r2SCAN+rVV10 gives C5H3NI2 in Fmm2, #42 a volume of the unit cell of 695.6 Å³, a number of atoms in the cell of 44 and a volume per atom of 15.81 Å³. BLYP predicts that NaAgCdSnS4 in I-4, #82 has a volume of the unit cell of 452.4 Å³ and a number of formula units Z of 2. r2SCAN+rVV10 gives rubidium copper plutonium telluride (Rb2Cu2PuTe4) in C2/m, #12 a volume of the unit cell (18 atoms) of 560.7 Å³. DFT (r2SCAN) gives La3O4Cl in P4/mmm, #123 a volume of the unit cell of 156.0 Å³ and a number of atoms in the cell of 8.